{"formula": "tetragonal MoFe₂Ni", "sg": "I4̄m2", "xc": "r2SCAN", "d ln μ/d ln V of the magnetic moment μ": 1.53, "bulk modulus B [GPa]": 199}
{"formula": "YbMnSb2", "sg": "P4/nmm", "xc": "r2SCAN", "d ln μ/d ln V of the magnetic moment μ": 0.26, "bulk modulus B [GPa]": 44.2}
{"formula": "CoIn2", "sg": "P-1", "xc": "r2SCAN", "d ln μ/d ln V of the magnetic moment μ": 1.62, "bulk modulus B [GPa]": 82.5}
{"formula": "hexagonal Nb₃Mn₃Ge₂Si", "sg": "P6̄2m", "xc": "r2SCAN", "d ln μ/d ln V of the magnetic moment μ": 1.09, "bulk modulus B [GPa]": 158}
{"formula": "Ca5V3O13", "sg": "P63/m", "xc": "r2SCAN", "d ln μ/d ln V of the magnetic moment μ": -0.05, "bulk modulus B [GPa]": 60.0}
{"formula": "Zr4FeAu", "sg": "P4/mcc", "xc": "r2SCAN", "d ln μ/d ln V of the magnetic moment μ": 4.47, "bulk modulus B [GPa]": 108}
{"formula": "hexagonal Ni₃Cu", "sg": "P6₃/mmc", "xc": "r2SCAN", "d ln μ/d ln V of the magnetic moment μ": 1.33, "bulk modulus B [GPa]": 202}
{"formula": "rhombohedral vanadium ditelluride", "sg": "R3m", "xc": "r2SCAN+rVV10", "d ln μ/d ln V of the magnetic moment μ": 0.15, "bulk modulus B [GPa]": 26.0}
{"formula": "tetragonal V₄CoRh₄", "sg": "I4/mmm", "xc": "r2SCAN", "d ln μ/d ln V of the magnetic moment μ": 6.93, "bulk modulus B [GPa]": 219}
{"formula": "monoclinic CoRh₂Te₄", "sg": "C2/m", "xc": "r2SCAN", "d ln μ/d ln V of the magnetic moment μ": 1.05, "bulk modulus B [GPa]": 67.6}
{"formula": "HfTi2MnCo8", "sg": "R3m", "xc": "r2SCAN", "d ln μ/d ln V of the magnetic moment μ": 1.11, "bulk modulus B [GPa]": 178}
{"formula": "monoclinic Zr₂Mn₃Fe", "sg": "C2", "xc": "r2SCAN", "d ln μ/d ln V of the magnetic moment μ": 1.55, "bulk modulus B [GPa]": 88.5}
{"formula": "tetragonal NiRh₄CuAl₂", "sg": "P4/mmm", "xc": "r2SCAN", "d ln μ/d ln V of the magnetic moment μ": 0.95, "bulk modulus B [GPa]": 216}
{"formula": "tetragonal Ti₂RhPt", "sg": "P4/mmm", "xc": "r2SCAN", "d ln μ/d ln V of the magnetic moment μ": 1.11, "bulk modulus B [GPa]": 207}
{"formula": "hexagonal gadolinium disilicide", "xc": "r2SCAN", "d ln μ/d ln V of the magnetic moment μ": 0.03, "bulk modulus B [GPa]": 88.8}
{"formula": "tetragonal V₂PdPt", "sg": "P4/mmm", "xc": "r2SCAN", "d ln μ/d ln V of the magnetic moment μ": 4.26, "bulk modulus B [GPa]": 187}
{"formula": "tetragonal CoRuSi", "sg": "P4/nmm", "xc": "r2SCAN", "d ln μ/d ln V of the magnetic moment μ": 2.45, "bulk modulus B [GPa]": 226}
{"formula": "tetragonal NiPt₉Sn₂", "sg": "P4/mmm", "xc": "r2SCAN", "d ln μ/d ln V of the magnetic moment μ": 0.71, "bulk modulus B [GPa]": 225}
{"formula": "tetragonal Hf₄FeZn₃", "sg": "P4/mmm", "xc": "r2SCAN", "d ln μ/d ln V of the magnetic moment μ": 2.35, "bulk modulus B [GPa]": 127}
{"formula": "monoclinic CaMn₃V₄O₁₂", "sg": "C2/m", "xc": "r2SCAN+U", "d ln μ/d ln V of the magnetic moment μ": 0.20, "bulk modulus B [GPa]": 210}
{"formula": "Cr2P", "sg": "P-62m", "xc": "r2SCAN", "d ln μ/d ln V of the magnetic moment μ": 1.46, "bulk modulus B [GPa]": 105}
{"formula": "tetragonal SrCa₂MgPd", "sg": "P4/mmm", "xc": "r2SCAN", "d ln μ/d ln V of the magnetic moment μ": -0.50, "bulk modulus B [GPa]": 29.1}
{"formula": "trigonal Ti₂Mn₄Al₃", "sg": "P3̄m1", "xc": "r2SCAN", "d ln μ/d ln V of the magnetic moment μ": 1.44, "bulk modulus B [GPa]": 91.0}
{"formula": "cubic InCr₂Se₄", "sg": "Fd3̄m", "xc": "r2SCAN", "d ln μ/d ln V of the magnetic moment μ": 0.34, "bulk modulus B [GPa]": 68.4}
{"formula": "monoclinic WNi₂Rh₆", "sg": "C2/m", "xc": "r2SCAN", "d ln μ/d ln V of the magnetic moment μ": 10.3, "bulk modulus B [GPa]": 268}
{"formula": "monoclinic Ti₄AlSb", "sg": "C2/m", "xc": "r2SCAN", "d ln μ/d ln V of the magnetic moment μ": 3.02, "bulk modulus B [GPa]": 123}
{"formula": "tetragonal Mn₂Pd₉Au", "sg": "P4/mmm", "xc": "r2SCAN", "d ln μ/d ln V of the magnetic moment μ": 0.29, "bulk modulus B [GPa]": 166}
{"formula": "tetragonal Ni₅GeB", "sg": "P4/mmm", "xc": "r2SCAN", "d ln μ/d ln V of the magnetic moment μ": 5.52, "bulk modulus B [GPa]": 226}
{"formula": "hexagonal LaCo₆Ge₄", "sg": "P6̄m2", "xc": "r2SCAN", "d ln μ/d ln V of the magnetic moment μ": 4.16, "bulk modulus B [GPa]": 117}
{"formula": "tetragonal TiTaMoMn", "sg": "P4mm", "xc": "r2SCAN", "d ln μ/d ln V of the magnetic moment μ": 1.70, "bulk modulus B [GPa]": 137}
{"formula": "monoclinic Y₂PtGe₂", "sg": "C2/m", "xc": "r2SCAN", "d ln μ/d ln V of the magnetic moment μ": -2.17, "bulk modulus B [GPa]": 101}
{"formula": "tetragonal CuZn₂MnSe₄", "sg": "I4̄2m", "xc": "r2SCAN", "d ln μ/d ln V of the magnetic moment μ": 0.47, "bulk modulus B [GPa]": 62.9}